Computed values

[WC] inverse Heusler Mn2CoSi (space group F-43m): cell volume V = 171.6 Å³, number of atoms in the cell = 16, volume per atom = 10.73 Å³
[r2SCAN+U] ZnFeIn2Ga2O7N (space group P3m1): cell volume V (Z = 1) = 163.1 Å³, volume per atom = 11.65 Å³
[DFT-r2SCAN] Re6CoNi (space group P-6m2, #187): cell volume V = 109.9 Å³, number of formula units Z = 1, volume per atom = 13.74 Å³
[DFT-r2SCAN] Ti6GeC3 (space group P21/m, #11): cell volume V = 261.2 Å³, number of formula units Z = 2
[DFT-r2SCAN] UAl4C4 (space group I4/m, #87): cell volume V = 217.6 Å³, number of atoms in the cell = 18
[PET-MAD-S 1.6 (machine-learned potential)] Ta2ZrC2Si (space group I4mm, #107): cell volume V (Z = 2) = 170.9 Å³
[DFT-PBEsol] Y2O3 (space group R-3c, #167): cell volume V (hexagonal axes) = 428.2 Å³, number of atoms in the cell = 30
[DFT-r2SCAN] Au4CoSn2S7 (space group C2) (remark: not the ground state): cell volume V (Z = 2) = 685.5 Å³, volume per atom = 24.48 Å³